MACE-MPA-0 (machine-learned potential) run on SiO2 in Ibam, No. 72 finished: unit cell volume (Z = 12) = 497.3 Å³, volume per atom = 13.81 Å³